Formula  Symmetry  Case  Functional  Room-temperature width of the acceptor's emission band [eV]  Defect's Huang-Rhys factor
NaSr4N2I3  R-3m  Te atom occupying an I lattice site (Te_{I})  r2SCAN+rVV10  0.33  12.4